crystal & space group & method & result \\
\hline
Al2Ga2P3As & Pm & DFT-PBE & volume of the conventional unit cell (8 atoms) 174.0 Å³ \\
SnGeSi10 & Cm & GFN1-xTB (tight binding) & volume of the conventional unit cell 547.9 Å³; number of atoms in the cell 24; volume per atom 22.83 Å³ \\
orthorhombic WS3 & Imma, #74 & DFT-PBE & volume of the conventional unit cell 314.7 Å³; number of formula units Z 4; volume per atom 19.67 Å³ \\
rock-salt EuO & - & hybrid DFT (HSE06) & volume of the conventional unit cell (8 atoms) 134.5 Å³ \\
tetragonal Ga3NiGdGe & I4/mmm, #139 & DFT (r2SCAN) & volume of the conventional unit cell (24 atoms) 413.8 Å³ \\
monoclinic Pb2Zn2SeS3 & Pm, #6 & DFT (LDA) & volume of the conventional unit cell (8 atoms) 185.2 Å³; volume per atom 23.15 Å³ \\
rutile MgF2 & P42/mnm & PET-MAD-S 1.6 (machine-learned potential) & volume of the conventional unit cell 64.81 Å³; number of atoms in the cell 6 \\
pyrite-type NiS2 & Pa-3 & DFT-PBE & volume of the conventional unit cell 179.3 Å³; number of atoms in the cell 12 \\
tetragonal AlIn2La & P4/mmm, #123 & hybrid DFT (HSE06) & volume of the conventional unit cell 101.3 Å³; number of atoms in the cell 4 \\
monoclinic AlHBr4 & C2/c, #15 & r²SCAN+rVV10 & volume of the conventional unit cell (24 atoms) 675.6 Å³ \\
triclinic RuN4 & P-1, #2 & DFT (r2SCAN) & volume of the conventional unit cell 42.17 Å³; number of formula units Z 1; volume per atom 8.434 Å³ \\
B19 TiAu & Pmma & DFT-PBEsol & volume of the conventional unit cell (Z = 2) 64.94 Å³; volume per atom 16.24 Å³ \\
NbIr3 & R-3m & DFT (LDA) & volume of the conventional unit cell (hexagonal axes, 12 atoms) 172.6 Å³ \\
ellisite (Tl3AsS3) & - & DFT-PBEsol & volume of the conventional unit cell (hexagonal axes) 539.1 Å³; number of atoms in the cell 21; volume per atom 25.67 Å³ \\
trigonal AlB3N3As & P3m1, #156 & r²SCAN+D3(BJ) & volume of the conventional unit cell 88.08 Å³; number of formula units Z 1; volume per atom 11.01 Å³ \\
BaSn2Te3 & P-3m1 & r²SCAN+rVV10 & volume of the conventional unit cell 213.5 Å³; number of formula units Z 1 \\
ZrTi4N5 & I4/mmm & PET-MAD-S 1.6 (machine-learned potential) & volume of the conventional unit cell 203.2 Å³; number of formula units Z 2 \\
orthorhombic VPdAgO4 & Fdd2, #43 & r²SCAN+U & volume of the conventional unit cell 720.7 Å³; number of atoms in the cell 56 \\
tetragonal Os2CeSi2 & I4/mmm, #139 & DFT (r2SCAN) & volume of the conventional unit cell (Z = 2) 172.4 Å³; volume per atom 17.24 Å³ \\
orthorhombic BaNaP3O9 & P2_12_12_1, #19 & RPBE & volume of the conventional unit cell 880.3 Å³; number of formula units Z 4 \\
hexagonal PdBa & P6_3/mmc, #194 & DFT (r2SCAN) & volume of the conventional unit cell (4 atoms) 124.5 Å³; volume per atom 31.12 Å³ \\
tetragonal ZrSc2Al & P4/mmm, #123 & DFT (r2SCAN) & volume of the conventional unit cell 86.87 Å³; number of atoms in the cell 4 \\
orthorhombic AlCuNa2F7 & Imma, #74 & DFT (r2SCAN) & volume of the conventional unit cell 521.0 Å³; number of formula units Z 4 \\
orthorhombic SnGeSi14 & Amm2, #38 & GFN1-xTB (tight binding) & volume of the conventional unit cell (32 atoms) 723.8 Å³ \\